Simulation summary

[r2SCAN+D4] Si₂CN₄ (space group Aea2), +0.5% biaxial strain in the (001) plane: wavenumber of the lowest-lying optical phonon at the Brillouin zone centre (negative if imaginary) = 105.2 1/cm, mean high-frequency relative permittivity = 3.350, orientationally averaged refractive index in the long-wavelength limit = 1.830
[HSE06+D3(BJ)] C₆H₁₄N₂Te₁₀ (space group P1̄), -2.4% uniaxial strain along [100]: calculated Eg (direct) = 1.340 eV
[DFT (r2SCAN)] Sc₂InIrO₈ (space group Cmmm), at 300 K: cubic anharmonic force as a percentage of the harmonic force at classical thermal displacements = 16, Γ_4ph as a percentage of Γ_total for heat-carrying phonons = 7, percentage contribution of tunneling to thermal conductivity = 3
[r2SCAN+DMFT at 600 K with no U on the anions] Mn₂NTe (space group P4/nmm), double counting: following, bands: r2scan, kelvin: 600, wavelength: 5000: Eg from paramagnetic DMFT optics = 0.0 eV, 5000 nm optical reflectivity within DMFT = 68 %, α(5000 nm) from DMFT = 14.0 per μm, DMFT optical conductivity integrated up to 0.5 eV, normalized to the band-structure value = 50 %, solar absorptance αs of the smooth metallic surface (DMFT) = 65 %, daylight transmittance of a 10 nm film of the metal from dynamical mean-field theory = 53 %